KOsCl2F6 (Pmmn) / r2SCAN+rVV10 / atomisation energy per atom including spin-orbit effects: 3.61 eV/atom
CuOsF7 (Imma) / DFT-r2SCAN / atomisation energy per atom including spin-orbit effects: 3.92 eV/atom
RuIrF6 (R-3) / DFT-r2SCAN / atomisation energy per atom including spin-orbit effects: 3.93 eV/atom
Li2TaO3 (C2/m) / DFT-r2SCAN / atomisation energy per atom including spin-orbit effects: 5.76 eV/atom
Li2TaNbOs2Si2 (P-4m2) / DFT-r2SCAN / atomisation energy per atom including spin-orbit effects: 5.76 eV/atom
Ti2Ta (P-1) / DFT-r2SCAN / atomisation energy per atom including spin-orbit effects: 5.54 eV/atom
RbIrH2Cl8 (P-1) / r2SCAN+rVV10 / atomisation energy per atom including spin-orbit effects: 2.81 eV/atom